r²SCAN linear response gives VF2 in P-31m (transition: Curie) a paramagnetic Curie temperature θp from linear-response theory of -323 K. Experiment gives VF2 (tetragonal, P42/mnm) a Curie-Weiss temperature of -80 K.
PET-OMat, Reuss's bound at 300 K (on a structure that the potential relaxed and DFT didn't) gives PrOsC2 in Amm2 a MLFF Reuss bound on the bulk modulus at room temperature of 120 GPa.
HSE06 gives 3R-ZrCl2 a calculated Eg^dir of 2.04 eV.
DD-r²SCANH with spin-orbit coupling gives K2NiF4-type Rb2MgF4 in I4/mmm a calculated energy gap of 12.18 eV.
PBE gives BaHfIr5B2 in P4/mmm a ρ of 14.01 g/cc, a decomposition energy ΔEd (compound minus competing phases) of 41 meV/atom, a cohesion energy of 6.98 eV per atom and a total DOS at the Fermi energy of 0.53 per eV per atom.
r2SCAN gives Mn5PtSn2 in Amm2 a ρ of 8.87 g/cc, a decomposition energy ΔEd (compound minus competing phases) of 54 meV/atom, a cohesion energy of 3.75 eV per atom and a total DOS at the Fermi energy of 0.50 per eV per atom.
PBEsol, from the optical spectrum gives NaAlSi3 in I4mm (wavelength: 300, thickness: 10) a plasma frequency of the conduction electrons of 6.78 eV.
r2SCAN predicts that Cu3Zr5Te12 in P-3m1 has a magnetic moment of 0.00 Bohr magnetons per atom.